Simulation summary

r2SCAN+D3(BJ) gives brownmillerite-type Ca₂Al₂O₅ a conventional cell volume (36 atoms) of 401.7 Å³.

r2SCAN gives Sr₃Ti₂SnO₉ in P3̄m1 a conventional cell volume of 186.1 Å³, a number of atoms in the cell of 15 and a volume per atom of 12.41 Å³.

PBE gives ScPb₃Se₄ in Pm3̄m a conventional cell volume of 223.2 Å³, a number of formula units Z of 1 and a volume per atom of 27.90 Å³.

PBEsol gives FeNi₅As in P4/mmm a conventional cell volume of 81.75 Å³ and a number of atoms in the cell of 7.

CHGNet 0.3.0 (machine-learned potential) gives SrGaGeH in P3m1 a conventional cell volume of 80.25 Å³, a number of formula units Z of 1 and a volume per atom of 20.06 Å³.

PBEsol gives La2Fe3MoC4 in C222 a conventional cell volume (Z = 2) of 257.5 Å³.

r2SCAN predicts that BaSrPdGa in R3m has a conventional cell volume (hexagonal axes) of 438.4 Å³, a number of atoms in the cell of 12 and a volume per atom of 36.54 Å³.

PET-MAD-S 1.6 (machine-learned potential) predicts that AuCuHgSiS₄ in I4̄ has a conventional cell volume of 328.1 Å³ and a number of atoms in the cell of 16.

PET-OMat-S (machine-learned potential) predicts that Ga₂Al₄N₃As₃ in P3m1 has a conventional cell volume of 199.3 Å³ and a number of formula units Z of 1.

PBE+D3(BJ) predicts that AlB₃As₄ in Imm2 has a conventional cell volume of 303.2 Å³ and a number of formula units Z of 2.

r2SCAN gives Cu₅C₂S in P1 a conventional cell volume (Z = 9) of 900.0 Å³.

HSE06 predicts that HAsO₃ in P2₁/c has a conventional cell volume (Z = 4) of 269.6 Å³.

r2SCAN+rVV10 predicts that NbIn15As16 in I-43m has a conventional cell volume (Z = 2) of 1793 Å³.

r2SCAN gives Zr2WRe3 in R-3m a conventional cell volume (hexagonal axes, 18 atoms) of 317.7 Å³.

r2SCAN gives V₄CrRh in Cmmm a conventional cell volume (48 atoms) of 623.0 Å³.

LDA predicts that Ba₂ScTaO₆ in P4/mmm has a conventional cell volume of 134.8 Å³ and a number of formula units Z of 1.

r2SCAN+D3(BJ)+SOC gives KZn₂AlS₄ in I4̄2m a conventional cell volume of 344.8 Å³, a number of atoms in the cell of 16 and a volume per atom of 21.55 Å³.

revPBE+D3 gives InBr in Cmcm a conventional cell volume of 252.4 Å³, a number of atoms in the cell of 8 and a volume per atom of 31.55 Å³.

PBEsol predicts that BeZnTe2 in P-4m2 has a conventional cell volume (Z = 1) of 99.67 Å³ and a volume per atom of 24.92 Å³.

EAM (force field) predicts that Ti2Mo5 in C2/m has a conventional cell volume of 224.6 Å³ and a number of atoms in the cell of 14.

r2SCAN predicts that ZnZrO₃ in Pca2₁ has a conventional cell volume (80 atoms) of 922.4 Å³ and a volume per atom of 11.53 Å³.

PBEsol predicts that CsCl-type RuSi in Pm3̄m has a conventional cell volume of 24.75 Å³ and a number of formula units Z of 1.

PBEsol predicts that SrLa₂Ag in P4mm has a conventional cell volume (Z = 1) of 131.0 Å³.

PBE predicts that InGa₃O₆ in Cm has a conventional cell volume of 235.5 Å³ and a number of formula units Z of 2.

PBEsol predicts that CsAu in Pm-3m has a conventional cell volume (Z = 1) of 72.66 Å³.

r2SCAN+rVV10 predicts that AcSBr in P2₁/c has a conventional cell volume of 395.3 Å³, a number of formula units Z of 4 and a volume per atom of 32.94 Å³.

PBE+D3(BJ) predicts that WVS₂Se₂ in P6̄m2 has a conventional cell volume (6 atoms) of 109.6 Å³.

r2SCAN+rVV10 gives Pt₂ThSe₄ in I4₁/a a conventional cell volume of 640.4 Å³ and a number of atoms in the cell of 28.

PET-OMat-S (machine-learned potential) predicts that SrZrO3 in P63/mmc has a conventional cell volume (30 atoms) of 453.5 Å³.

r2SCAN+SOC predicts that BaAg₂TlSe₄ in I4̄2m has a conventional cell volume of 444.0 Å³ and a number of formula units Z of 2.

r2SCAN gives In3B4P4As3 in R3m a conventional cell volume (hexagonal axes, Z = 3) of 737.3 Å³.

PBEsol gives AgPd₂FeO₄ in C2/m a conventional cell volume of 197.7 Å³ and a number of atoms in the cell of 16.